{"compound": "NiZr2N2", "space_group": "#139", "method": "DFT (r2SCAN)", "mean net atomic charge of Ni from Bader analysis [e]": -0.41, "mean net atomic charge of Zr from Bader analysis [e]": 1.98, "mean net atomic charge of N from Bader analysis [e]": -1.78}
{"compound": "SrNiCu3", "space_group": "#63", "method": "DFT (r2SCAN)", "mean net atomic charge of Sr from Bader analysis [e]": 1.29, "mean net atomic charge of Ni from Bader analysis [e]": -0.32, "mean net atomic charge of Cu from Bader analysis [e]": -0.32}
{"compound": "La2AuIn3", "space_group": "Pmm2", "method": "DFT (r2SCAN)", "mean net atomic charge of La from Bader analysis [e]": 1.42, "mean net atomic charge of Au from Bader analysis [e]": -1.22, "mean net atomic charge of In from Bader analysis [e]": -0.54}
{"compound": "Sr3Sc2(SeO3)6", "space_group": "#167", "method": "DFT (r2SCAN)", "mean net atomic charge of Sr from Bader analysis [e]": 1.71, "mean net atomic charge of Sc from Bader analysis [e]": 2.16, "mean net atomic charge of Se from Bader analysis [e]": 2.05, "mean net atomic charge of O from Bader analysis [e]": -1.21}
{"compound": "C10H12Br2O2", "space_group": "P-1", "method": "r²SCAN+rVV10", "mean net atomic charge of C from Bader analysis [e]": 0.19, "mean net atomic charge of H from Bader analysis [e]": 0.07, "mean net atomic charge of O from Bader analysis [e]": -1.17, "mean net atomic charge of Br from Bader analysis [e]": -0.20}
{"compound": "Ba2YNbO6", "space_group": "#225", "method": "DFT (r2SCAN)", "mean net atomic charge of Ba from Bader analysis [e]": 1.59, "mean net atomic charge of Y from Bader analysis [e]": 2.20, "mean net atomic charge of Nb from Bader analysis [e]": 2.87, "mean net atomic charge of O from Bader analysis [e]": -1.38}
{"compound": "TcSe3O4", "space_group": "#6", "method": "r²SCAN+rVV10", "mean net atomic charge of Tc from Bader analysis [e]": 2.57, "mean net atomic charge of Se from Bader analysis [e]": 0.28, "mean net atomic charge of O from Bader analysis [e]": -0.85}
{"compound": "SrV(PO4)2", "space_group": "#12", "method": "r²SCAN+U", "mean net atomic charge of Sr from Bader analysis [e]": 1.73, "mean net atomic charge of V from Bader analysis [e]": 2.33, "mean net atomic charge of P from Bader analysis [e]": 3.89, "mean net atomic charge of O from Bader analysis [e]": -1.48}
{"compound": "LaCo2Zn", "space_group": "#160", "method": "DFT (r2SCAN)", "mean net atomic charge of La from Bader analysis [e]": 1.40, "mean net atomic charge of Co from Bader analysis [e]": -0.50, "mean net atomic charge of Zn from Bader analysis [e]": -0.39}
{"compound": "K2RaIrO4", "space_group": "#119", "method": "DFT (r2SCAN)", "mean net atomic charge of K from Bader analysis [e]": 0.83, "mean net atomic charge of Ra from Bader analysis [e]": 1.62, "mean net atomic charge of Ir from Bader analysis [e]": 1.36, "mean net atomic charge of O from Bader analysis [e]": -1.16}
{"compound": "Ba2Pd", "space_group": "#141", "method": "DFT (r2SCAN)", "mean net atomic charge of Ba from Bader analysis [e]": 0.86, "mean net atomic charge of Pd from Bader analysis [e]": -1.64}
{"compound": "C9H11AlO2Se", "space_group": "#2", "method": "r²SCAN+rVV10", "mean net atomic charge of Al from Bader analysis [e]": 2.46, "mean net atomic charge of H from Bader analysis [e]": 0.03, "mean net atomic charge of C from Bader analysis [e]": -0.04, "mean net atomic charge of O from Bader analysis [e]": -1.39, "mean net atomic charge of Se from Bader analysis [e]": 0.36}
{"compound": "BaCrO4", "space_group": "Cmcm", "method": "DFT (r2SCAN)", "mean net atomic charge of Ba from Bader analysis [e]": 1.70, "mean net atomic charge of Cr from Bader analysis [e]": 2.18, "mean net atomic charge of O from Bader analysis [e]": -0.97}
{"compound": "YRhIrSi2", "space_group": "#119", "method": "DFT (r2SCAN)", "mean net atomic charge of Y from Bader analysis [e]": 1.78, "mean net atomic charge of Rh from Bader analysis [e]": -0.99, "mean net atomic charge of Ir from Bader analysis [e]": -1.78, "mean net atomic charge of Si from Bader analysis [e]": 0.50}
{"compound": "Mn3Fe4V6O24", "space_group": "#2", "method": "r²SCAN+U", "mean net atomic charge of Mn from Bader analysis [e]": 1.61, "mean net atomic charge of Fe from Bader analysis [e]": 2.00, "mean net atomic charge of V from Bader analysis [e]": 2.30, "mean net atomic charge of O from Bader analysis [e]": -1.11}
{"compound": "Li2ScSbSe4", "space_group": "P2/m", "method": "DFT (r2SCAN)", "mean net atomic charge of Li from Bader analysis [e]": 0.91, "mean net atomic charge of Sc from Bader analysis [e]": 1.81, "mean net atomic charge of Sb from Bader analysis [e]": 1.11, "mean net atomic charge of Se from Bader analysis [e]": -1.18}